{"compound": "CaC", "space_group": "C2/m, #12", "method": "rev-vdW-DF2", "interlayer slip barrier per unit area [meV/Å^2]": 1.61, "sliding energy barrier (higher value if there are two interlayer gaps) [meV/Å^2]": 1.61}
{"compound": "BiS2", "space_group": "Cmc21", "method": "vdW-DF-cx", "interlayer slip barrier per unit area [meV/Å^2]": 3.17}
{"compound": "ZrTa2Se6", "space_group": "C2/m", "method": "r2SCAN+D4", "interlayer slip barrier per unit area [meV/Å^2]": 2.12, "sliding energy barrier (higher value if there are two interlayer gaps) [meV/Å^2]": 2.12}
{"compound": "HfTe5", "space_group": "Cmcm, #63", "method": "r2SCAN+D4", "interlayer slip barrier per unit area [meV/Å^2]": 2.78, "sliding energy barrier (higher value if there are two interlayer gaps) [meV/Å^2]": 2.78}
{"compound": "GdThTe6", "space_group": "Pm, #6", "method": "r2SCAN+rVV10", "interlayer slip barrier per unit area [meV/Å^2]": 4.08}
{"compound": "2H-TaTe2", "space_group": "P63/mmc", "method": "r2SCAN+rVV10", "interlayer slip barrier per unit area [meV/Å^2]": 2.23, "sliding energy barrier (higher value if there are two interlayer gaps) [meV/Å^2]": 2.23}
{"compound": "InTe2", "space_group": "P-3m1, #164", "method": "r2SCAN+rVV10", "interlayer slip barrier per unit area [meV/Å^2]": 3.88, "sliding energy barrier (higher value if there are two interlayer gaps) [meV/Å^2]": 3.88}
{"compound": "MgAl2S4", "space_group": "P-3m1, #164", "method": "r2SCAN+rVV10", "interlayer slip barrier per unit area [meV/Å^2]": 1.55, "sliding energy barrier (higher value if there are two interlayer gaps) [meV/Å^2]": 1.55}
{"compound": "Pr2CCl2", "space_group": "R-3m", "method": "r2SCAN+rVV10", "interlayer slip barrier per unit area [meV/Å^2]": 1.21, "sliding energy barrier (higher value if there are two interlayer gaps) [meV/Å^2]": 1.21}